Computed values

With r²SCAN+rVV10 with HSE06 band edges, we obtain for Sn vacancy in Rb2Hg2SnTe4 (C2/m) (in the growth that favours it most) (remark: further charges may be stable) a ΔH_f (E_F = E_VBM + E_g/2) of -0.09 eV.

With r²SCAN+rVV10 with HSE06 band edges, we obtain for a Ta antisite on the Pd site in Ta2PdS6 (C2/m, monoclinic) (under the most favorable growth conditions for the defect) (remark: further charges may be stable) a ΔH_f (E_F = E_VBM + E_g/2) of 2.15 eV.

With r²SCAN+rVV10 with HSE06 band edges, we obtain for the Se self-interstitial in Li2SnSe3 (Cc, monoclinic) (under the most favorable growth conditions for the defect) a ΔH_f (E_F = E_VBM + E_g/2) of 1.27 eV.

With r²SCAN with HSE06 band edges, we obtain for substitutional Li on the Zn site in Zn5TeSe4 (I-4m2, tetragonal) (site 4e, (x, y, z) = (0, 0, 0.4), μ limit with the lowest defect E_form) a ΔH_f (E_F = E_VBM + E_g/2) of 0.04 eV.

With r²SCAN+rVV10 with HSE06 band edges, we obtain for a vacancy on the Se sublattice in Ag2SnSeS2 (Cmc21, orthorhombic) (under the most favorable growth conditions for the defect) (remark: further charges may be stable) a ΔH_f (E_F = E_VBM + E_g/2) of 1.57 eV.

With r²SCAN with HSE06 band edges, we obtain for Cl on O's site in ZnV2O6 (Pbcn) (site 8d at 0.08 0.12 0.6, in the growth that favours it most) a ΔH_f (E_F = E_VBM + E_g/2) of 1.46 eV.

With r²SCAN with HSE06 band edges, we obtain for a vacancy on the Hf sublattice in Sr4Hf3SnO12 (P-1, triclinic) (1b position, fractional coordinates 0, 0, 0.5, optimal growth conditions for forming the defect) a ΔH_f (E_F = E_VBM + E_g/2) of 2.01 eV.

Calculations on Li on Hg's site in HgTe (P3221) (in the growth that favours it most) with r²SCAN+rVV10 with HSE06 band edges (remark: further charges may be stable) yield a ΔH_f (E_F = E_VBM + E_g/2) of 0.15 eV.

Calculations on substitutional Sm on the Ti site in TiO2-II (under the most favorable growth conditions for the defect) with r²SCAN with HSE06 band edges yield a ΔH_f (E_F = E_VBM + E_g/2) of 1.99 eV.

With r²SCAN+rVV10 with HSE06 band edges, we obtain for the S self-interstitial in RbDyS2 (R-3m, rhombohedral) (under the most favorable growth conditions for the defect) (remark: further charges may be stable) a ΔH_f (E_F = E_VBM + E_g/2) of 1.53 eV.

With r²SCAN+rVV10 with HSE06 band edges, we obtain for H vacancy in C21H14BrClN2 (P-1) (site 2i at 0.3 0.9 0.09, in equilibrium with the phases into which the crystal would decompose) (remark: further charges may be stable) a ΔH_f (E_F = E_VBM + E_g/2) of 2.31 eV.

Calculations on a vacancy on the S sublattice in Zn2SeS (P-4m2, tetragonal) (under the most favorable growth conditions for the defect) with r²SCAN with HSE06 band edges (remark: further charges may be stable) yield a ΔH_f (E_F = E_VBM + E_g/2) of 1.91 eV.

With r²SCAN+rVV10 with HSE06 band edges, we obtain for Sb vacancy in SrZn2Sb2 (P-3m1) (in the growth that favours it most) (remark: further charges may be stable) a ΔH_f (E_F = E_VBM + E_g/2) of 2.08 eV.

Calculations on F on O's site in ScIn(BO3)2 (R-3) (in the growth that favours it most) with r²SCAN with HSE06 band edges (remark: further charges may be stable) yield a ΔH_f (E_F = E_VBM + E_g/2) of 0.70 eV.

Calculations on a H interstitial defect in Mg3ZnSe4 (P-43m, cubic) (under the most favorable growth conditions for the defect) with r²SCAN+rVV10 with HSE06 band edges yield a ΔH_f (E_F = E_VBM + E_g/2) of 1.84 eV.

With r²SCAN with HSE06 band edges, we obtain for substitutional Pr on the Sr site in SrZn2O3 (Immm, orthorhombic) (under the most favorable growth conditions for the defect) a ΔH_f (E_F = E_VBM + E_g/2) of -0.19 eV.

Calculations on S on O's site in TiNb3O6 (R-3) (site 18f at 0.03 0.21 0.67, in the growth that favours it most) with r²SCAN with HSE06 band edges yield a ΔH_f (E_F = E_VBM + E_g/2) of 1.68 eV.

With r²SCAN with HSE06 band edges, we obtain for Te vacancy in Ba2CaTeO6 (Fm-3m) (in the growth that favours it most) (remark: further charges may be stable) a ΔH_f (E_F = E_VBM + E_g/2) of 6.43 eV.

With r²SCAN with HSE06 band edges, we obtain for substitutional S on the O site in TbPO4 (I41/amd, tetragonal) (under the most favorable growth conditions for the defect) (remark: further charges may be stable) a ΔH_f (E_F = E_VBM + E_g/2) of 1.89 eV.

Calculations on a vacancy on the Ba sublattice in BaPd(SO4)2 (C2/m, monoclinic) (under the most favorable growth conditions for the defect) with r²SCAN with HSE06 band edges (remark: further charges may be stable) yield a ΔH_f (E_F = E_VBM + E_g/2) of 0.86 eV.

With r²SCAN with HSE06 band edges, we obtain for substitutional Mg on the Ho site in Li3HoSb2 (P-3m1, trigonal) (under the most favorable growth conditions for the defect) a ΔH_f (E_F = E_VBM + E_g/2) of 0.40 eV.

Calculations on substitutional N on the O site in AgAsTeO6 (P-31c, trigonal) (μ_i fixed by the host's decomposition phases) with r²SCAN with HSE06 band edges yield a ΔH_f (E_F = E_VBM + E_g/2) of 4.23 eV.

Calculations on an O interstitial defect in alpha-Si3N4 (P31c, trigonal) (under the most favorable growth conditions for the defect) with r²SCAN with HSE06 band edges yield a ΔH_f (E_F = E_VBM + E_g/2) of 4.58 eV.

With r²SCAN with HSE06 band edges, we obtain for substitutional C on the P site in BeZnSi2P4 (I-4, tetragonal) (under the most favorable growth conditions for the defect) a ΔH_f (E_F = E_VBM + E_g/2) of 1.61 eV.